Simulation summary

amorphous Ca60Al20Ga20 | r²SCAN (remark: a learned potential made the glass) | Kubo–Greenwood ρ$_{dc}$ at room temperature: 282 μΩ·cm
Mo$_{57}$N$_{24}$Zn$_{19}$ glass | r²SCAN (remark: a learned potential made the glass) | Kubo–Greenwood ρ$_{dc}$ at room temperature: 194 μΩ·cm